First-principles data

r2SCAN run on Ge3O4 (space group Pbam, #55) finished: isochoric heat capacity CV at T = 50 K = 21.0 J/(mol K), isochoric heat capacity CV at T = 100 K = 55.3 J/(mol K), isochoric heat capacity CV at T = 200 K = 107.8 J/(mol K), isochoric heat capacity CV at T = 298 K = 135.8 J/(mol K), isochoric heat capacity CV at T = 600 K = 163.1 J/(mol K), isochoric heat capacity CV at T = 1000 K = 170.1 J/(mol K)
PET-MAD, harmonic, on a structure that the potential relaxed and DFT didn't run on Zn2Sb2S5 (space group Cmc21) finished: edge ratio ν_high/ν_low of the lowest-lying vibrational band gap predicted by an ML potential (1 for a gapless spectrum) = 1, vibrational zero-point energy calculated with a machine learning force field = 33.9 meV atom⁻¹, vibrational contribution to the entropy at T = 298 K (ML potential) = 305.1 J/(mol K)
r2SCAN run on Ni3Al2 (space group P63/mmc, #194) finished: energy above the hull (EAH) = 91 meV atom⁻¹, atomization energy per atom = 4.72 eV/atom, DOS(EF) = 0.23 per eV per atom, unrenormalised electronic heat capacity coefficient = 2.70 mJ/(mol K²), D_calc = 6.07 g cm⁻³
r2SCAN+rVV10, harmonic, at constant volume run on AgZnGaSe3 (space group Cm, #8) finished: Cv (r2SCAN, harmonic, T = 298 K) = 142.2 J/(mol K)
r2SCAN+rVV10 run on Yb2AsI (space group R-3m, #166) finished: energy above the hull (EAH) = 0.0 meV atom⁻¹, atomization energy per atom = 3.84 eV/atom, DOS(EF) = 0.59 per eV per atom, unrenormalised electronic heat capacity coefficient = 5.60 mJ/(mol K²), D_calc = 8.07 g cm⁻³, formation energy per atom including spin-orbit coupling = -1.559 eV/atom
r2SCAN run on TiCu4Au (space group F-43m, #216) finished: energy above the hull (EAH) = 5 meV atom⁻¹, atomization energy per atom = 4.10 eV/atom, DOS(EF) = 0.78 per eV per atom, unrenormalised electronic heat capacity coefficient = 10.98 mJ/(mol K²), D_calc = 10.58 g cm⁻³, formation energy per atom including spin-orbit coupling = -0.166 eV/atom
PBEsol+DMFT run on Co9ZnGa2 (space group P4/mmm, #123) finished: γ = 171.4 mJ/(mol K²)
a learned potential, harmonic, on a structure that the potential relaxed and DFT didn't run on La4Ga2Sn5 (space group P2/m, #10) finished: edge ratio ν_high/ν_low of the lowest-lying vibrational band gap predicted by an ML potential (1 for a gapless spectrum) = 1.12, vibrational zero-point energy calculated with a machine learning force field = 20.9 meV atom⁻¹, vibrational contribution to the entropy at T = 298 K (ML potential) = 471 J/(mol K)